Calculated properties

DFT-r2SCAN predicts that CuAl7 [Pmmm, no. 47] has an electron-phonon coupling strength λ of 0.420 and an electron mean free path (EMFP) at room temperature of 17.17 nm. DFT-r2SCAN gives ZrWVN2 [Cc, no. 9] an electron-phonon coupling strength λ of 0.548 and an electron mean free path (EMFP) at room temperature of 3.026 nm. DFT-r2SCAN gives Y2RhAuAl4 [Amm2, no. 38] an electron-phonon coupling strength λ of 0.336 and an electron mean free path (EMFP) at room temperature of 7.546 nm. DFT-r2SCAN gives HfTaW2Si2 [Fmm2, no. 42] an electron-phonon coupling strength λ of 0.775 and an electron mean free path (EMFP) at room temperature of 2.530 nm.